Simulation summary

* monoclinic UPb$_{2}$Tl$_{2}$Se$_{6}$ (space group C2/m): r2SCAN+rVV10 mean Tl Bader volume 31.5 Å3, mean Pb Bader volume 25.8 Å3, mean U Bader volume 19.0 Å3, mean Se Bader volume 34.6 Å3
* tetragonal Zn$_{6}$AuFe (space group P4/mmm): r2SCAN meta-GGA mean Fe Bader volume 13.1 Å3, mean Au Bader volume 20.5 Å3, mean Zn Bader volume 13.1 Å3
* Ti8V2Co (space group C2/m): r2SCAN meta-GGA mean Ti Bader volume 14.2 Å3, mean V Bader volume 19.3 Å3, mean Co Bader volume 23.1 Å3
* Ag2NiVSe4 (space group P-42m): r2SCAN+rVV10 mean Ag Bader volume 23.0 Å3, mean Ni Bader volume 13.7 Å3, mean V Bader volume 10.7 Å3, mean Se Bader volume 32.6 Å3
* tetragonal Al$_{4}$Ir$_{5}$Mn (space group P4/mmm): r2SCAN meta-GGA mean Mn Bader volume 9.5 Å3, mean Ir Bader volume 21.9 Å3, mean Al Bader volume 4.1 Å3
* tetragonal Pt$_{2}$PdRh$_{9}$ (space group P4/mmm): r2SCAN meta-GGA mean Rh Bader volume 13.7 Å3, mean Pd Bader volume 14.0 Å3, mean Pt Bader volume 15.7 Å3
* monoclinic PuCaNa$_{2}$Br$_{8}$ (space group P2/m): r2SCAN+U mean Na Bader volume 10.0 Å3, mean Ca Bader volume 14.2 Å3, mean Pu Bader volume 19.4 Å3, mean Br Bader volume 42.7 Å3
* hexagonal Hg$_{2}$NaO$_{2}$I (space group P6$_{2}$22): r2SCAN meta-GGA mean Na Bader volume 9.6 Å3, mean Hg Bader volume 23.2 Å3, mean O Bader volume 16.0 Å3, mean I Bader volume 42.9 Å3
* orthorhombic MoLi$_{3}$O$_{4}$ (space group Pmmn): r2SCAN+U mean Li Bader volume 2.9 Å3, mean Mo Bader volume 10.8 Å3, mean O Bader volume 15.6 Å3
* Pd2GaSb (space group P21/c): r2SCAN meta-GGA mean Pd Bader volume 18.3 Å3, mean Ga Bader volume 13.9 Å3, mean Sb Bader volume 21.1 Å3
* trigonal PdAg$_{2}$K$_{3}$Cl$_{9}$ (space group P-3m1): r2SCAN+rVV10 mean K Bader volume 22.7 Å3, mean Ag Bader volume 15.9 Å3, mean Pd Bader volume 13.6 Å3, mean Cl Bader volume 28.9 Å3
* tetragonal Ru$_{5}$Ta$_{2}$B$_{2}$As (space group P4/mbm): r2SCAN meta-GGA mean Ta Bader volume 12.9 Å3, mean Ru Bader volume 14.7 Å3, mean B Bader volume 7.2 Å3, mean As Bader volume 13.5 Å3
* tetragonal FeMo$_{2}$ (space group I4/mcm): r2SCAN meta-GGA mean Mo Bader volume 15.2 Å3, mean Fe Bader volume 11.8 Å3
* rhombohedral InMg$_{3}$Sr$_{2}$ (space group R-3m): r2SCAN meta-GGA mean Sr Bader volume 23.6 Å3, mean Mg Bader volume 26.8 Å3, mean In Bader volume 53.1 Å3
* Mn2PuO6 (space group Pnnm): r2SCAN+U mean Mn Bader volume 8.3 Å3, mean Pu Bader volume 14.1 Å3, mean O Bader volume 13.4 Å3
* tetragonal VNb$_{8}$ (space group I4/mmm): r2SCAN meta-GGA mean Nb Bader volume 18.1 Å3, mean V Bader volume 14.1 Å3